Computed values

We ran DFT (PBEsol) on PdRh2Ru [P4/mmm, no. 123] and found that its directionally averaged resistivity–mean free path product is 4.902 10⁻¹⁶ Ω m², its bulk resistivity × MFP, basal plane is 4.226 10⁻¹⁶ Ω m², its ρ0 × λ (∥ c) is 7.206 10⁻¹⁶ Ω m², its Poisson's ratio (Voigt–Reuss–Hill average) is 0.271, its polycrystalline longitudinal elastic wave velocity vl is 6.168 km s⁻¹ and its transverse acoustic velocity vT in polycrystalline form is 3.459 km s⁻¹.